Computed values

r2SCAN run on monoclinic SnLi2Te3 (space group Cc, monoclinic) finished: harmonic average of the effective mass of holes over crystal directions = 0.464 m_0, total-energy difference E − E(ordered Imm2) = -4.070 meV per atom